At the PET-OMat-S (machine-learned potential) level, Ca2Rh3 in Immm, no. 71 shows a lowest zone-centre optic mode frequency (negative when imaginary) of 77.27 cm-1. According to TM, ordered Hf1.5Zr1.5Fe4In in Cm, no. 8 has a N(E) within ~0.4 eV of E_F of 0.995 states/eV per atom. At the DFT-r2SCAN level, Ba3Al11 in Immm, no. 71 shows a cell volume per atom of 23.6 Å^3/atom. At the DFT-HSE06 level, KInCl3 in R3, no. 146 ((0001) biaxial strain, ε = -0.5%) shows a computed E_g^dir of 3.372 eV. At the r2SCAN+rVV10 level, ZrTeSe in P3m1, no. 156 shows an EFG V_zz (Se) of 2.25 ×10²¹ V/m² and a Se quadrupolar asymmetry parameter η_Q of 0.00. According to DFT-r2SCAN, the (10-10) surface of Mg2AuAl in P63/mmc (ending in half a plane of Al over Mg2Au) has a displacement of surface aluminum atoms away from the middle of the slab of -0.17 Å. According to DFT-r2SCAN, MnPd4Au2 in P1, no. 1 has a Mn 3d orbital occupancy per atom of 5.4, a normalized first moment of the occupied Mn 3d projected density of states about E_F of -3.14 eV, a Pd 4d orbital occupancy per atom of 9.4, a normalized first moment of the occupied Pd 4d projected density of states about E_F of -2.35 eV, an Au 5d orbital occupancy per atom of 9.7 and a normalized first moment of the occupied Au 5d projected density of states about E_F of -4.33 eV. At the SevenNet-l3i5 (machine-learned potential) level, ordered Sc0.5Al0.5N in Pmmn, no. 59 (uniaxial strain ∥ [100]: +1.5%) shows a cell volume per atom of 10.1 Å^3/atom. At the HSE06 + SOC level, the GaAs0.125P0.875/Al0.8125Ga0.1875P heterojunction, coherently strained to (001)-oriented GaP shows a conduction band step from GaAs0.125P0.875 to Al0.8125Ga0.1875P of -0.482 eV, a valence band step from Al0.8125Ga0.1875P to GaAs0.125P0.875 of 0.596 eV, a computed band gap of GaAs0.125P0.875 of 2.095 eV and a computed band gap of Al0.8125Ga0.1875P of 2.208 eV. At the r2SCAN+rVV10 level, Ga2SnBi2 in I4/mmm, no. 139 shows a shear elastic modulus of 12.3 GPa, an elastic modulus of 34.4 GPa, a lateral contraction ratio ν of 0.40, a ρ of 8.72 g/cm3, a bulk modulus (K) of 54.8 GPa and a universal elastic anisotropy (A_U) of 0.68. At the r2SCAN with HSE06 band edges level, a N-for-O substitution (NO) in Ca3MgO4 in Cmmm, no. 65 (Wyckoff position 4h (0.26, 0, 0.5)) (remark: further charges may be stable) shows a number of unpaired electrons in the +2 charge state of 1, a number of unpaired electrons in the 0 charge state of 1 and a number of unpaired electrons in the -1 charge state of 0.00. At the vdW-DF3-opt2 level, Mo shows an elastic stiffness coefficient c33 of 481 GPa, an elastic stiffness coefficient c44 of 104 GPa and an elastic stiffness coefficient c66 of 104 GPa. In experiments on Mo (Im-3m), the C44 is 108.9 GPa (bcc, 298 K). At the DFT-r2SCAN level, Ti2Co2Ir2ZnIn in P-4m2, no. 115 shows a DOS at the Fermi level (SOC included) of 0.32 per eV per atom. At the DFT-r2SCAN level, Ca3Zn8In3 in Immm shows a volume-normalised absorption cross-section of a small spherical particle in water over 400–700 nm of 15 μm²/μm³ and a volume-normalised absorption cross-section of a small spherical particle in water over 700–1350 nm of 3.4 μm²/μm³. According to DFT-r2SCAN, scheelite CaCrO4 has a ΔE_f of -2.50 eV per atom. As measured, CaCrO4 (tetragonal, I41/amd) has a formation enthalpy of -1379 kJ/mol, or -2.382 eV/atom. At the r2SCAN+U level, Tl3NpCl6 in P21/c shows a net spin moment of 0.40 μB/atom. At the r2SCAN+rVV10 level, Y3GeN2 in Cmcm, no. 63 (NM calculation) shows a cell volume per atom of 17.6 Å^3/atom. At the r2SCAN+rVV10 level, amorphous In48Sn34Si18 oxide (remark: a learned potential made the glass) shows a mass density of 5.979 g/cm3, a Young's modulus E of 105.533 GPa, an average coordination number of the cations of 5.423, a bond length averaged over all bonds of 2.053 Å and an E_form of -1.991 eV per atom. According to r2SCAN+rVV10, hexagonal Be (0001) on a cubic BaZrO3 (100) substrate, coincidence cell 4 (remark: this method failed a lab check: work of separation) has a work of separation W_sep of 0.969 J/m2. At the DFT-HSE06 level, Li10Au3Zn4GaAl2As10 in C222 shows a cell volume per atom of 17.8 Å^3/atom. At the DFT-r2SCAN level, Li2DyErS4 in P2/m, no. 10 shows a cell volume per atom of 20.1 Å^3/atom. According to r2SCAN+rVV10, BrF4·2HF in Pc, no. 7 has a net spin moment of 0.00 μB/atom. At the DFT-r2SCAN level, VCr2Ru in F-43m shows an unscreened plasma energy of the conduction electrons of 3.33 eV, a position of the lowest plasmon resonance of 10.38 eV, a solar absorptance at zero transmittance of 40 %, a luminous transmittance of a 10 nm thick film of 12 % and an average interband dielectric loss factor ε″ over the 800–2500 nm band of 40. At the r2SCAN+rVV10 level, Y (0001) on a MgO (001) substrate (remark: this method failed its lab check) shows a work of separation W_sep of 0.89 J/m2, a W_ad (capped at 2γ_metal) of 0.89 J/m2 and a contact angle of 105 deg. At the DFT-PBEsol level, L12 TiIr3 in Pm-3m (+2% biaxial strain in the (111) plane, other dimensions held) shows a lowest zone-centre optic mode frequency (negative when imaginary) of 116.8 cm-1. According to DFT-HSE06, Zn2GaAl2 in I4/mmm has a lowest zone-centre optic mode frequency (negative when imaginary) of 37.22 cm-1. At the DFT-r2SCAN level, V2WO6 in P42/mnm shows a shear elastic modulus of 102.5 GPa and an elastic modulus of 267 GPa. At the DFT-r2SCAN level, a Si-for-Al substitution (SiAl) in ordered In0.5Al0.5As in P3m1, no. 156 (1/9 substitution) (remark: doubtful) shows a ΔE_sub of 2.10 eV. According to r2SCAN+rVV10 with HSE06 band edges, Se vacancy in La10Se19 in P42/n (site 8g at 0.07 0.61 0.75, in the growth that favours it most) (remark: further charges may be stable) has a defect formation energy E^f for a mid-gap Fermi level of 0.68 eV. At the r2SCAN with HSE06 band edges level, the interface between Zn3Sn and ZrO2 (remark: a learned potential made the glass; doubtful) shows a p-SBH of 3.775 eV. At the DFT-r2SCAN level, the (103) surface of Mg5Zn in P4/mmm (ending in Mg over Mg and MgZn) shows a work function φ of 3.86 eV. According to r2SCAN with HSE06 band edges, a Ta-on-Si antisite (TaSi) in Sr3Ta6Si4O26 in P-62m, no. 189 (at the chemical potential limit most favorable to the defect) (remark: further charges may be stable) has a formation energy E_f of the defect with charge +1 for a Fermi level at the top of the valence band of -2.27 eV and a formation energy E_f of the defect with charge 0 for a Fermi level at the top of the valence band of 2.23 eV.